First-principles data

We ran PET-MAD-S 1.6+D3(BJ) (machine-learned potential) on ZnO in F-43m (-1% axial strain in the [001] direction) and found that its energy relative to the unstrained cell is 0.197 meV/atom and its uniaxial stress, positive in tension is -0.495 GPa.
When CaZrGeO5 in C2/c is calculated with DFT-PBE, the volume is 13.8 Å³ per atom.
We ran r2SCAN+rVV10 on SrCd2Ge2 in I4/mmm and found that its magnetic moment is 0.00 μB per atom.
We ran r2SCAN, of the electrons alone, at long wavelengths on BiScN2 in R-3m and found that its birefringence is 0.032 and its refractive index is 3.485.
We ran DFT-r2SCAN on OsSbSe in P21/c and found that its density is 10.74 g/cm³, its energy above competing phases is -71 meV/atom and its cohesive energy is 4.64 eV/atom. Measurements on OsSbSe (P21/c) find a density of 10.89 g/cm³ (arsenopyrite type, 298 K, X-ray density).
When ScGaZnO4 in R3m (-3% axial strain in the [11-20] direction) is calculated with PET-OMat-S (machine-learned potential), the energy relative to the unstrained cell is 6.069 meV/atom and the uniaxial stress, positive in tension is -5.611 GPa.
We ran DFT-r2SCAN on NaAuS2 in C2/m and found that its volume is 22.8 Å³ per atom.
When WGaAl4 in P6322 is calculated with DFT-r2SCAN, the volume is 15.2 Å³ per atom.
When SrAs2O6 in P-31m is calculated with r2SCAN+rVV10, the magnetic moment is 0.00 μB per atom.
When Mn3Ir3Ge2B in P-62m is calculated with DFT-r2SCAN, the formation energy is -0.42 eV per atom.
We ran DFT (LDA) on PdZn2 in Pnma and found that its volume is 13.3 Å³ per atom.
When CsErZnTe3 in Cmcm is calculated with PBEsol, harmonic, the top of the phonon spectrum by PBEsol is 193 cm⁻¹, the most imaginary phonon (negative, or 0 if there is none) by PBEsol is 0 cm⁻¹, the lowest optical phonon at Γ (negative if imaginary) by PBEsol is 25 cm⁻¹, the mean frequency of Cs's vibrations by PBEsol is 50 cm⁻¹, the root-mean-square displacement of Cs along one axis at 298 K by PBEsol is 0.173 Å and the root-mean-square displacement of Cs along one axis at 0 K by PBEsol is 0.053 Å.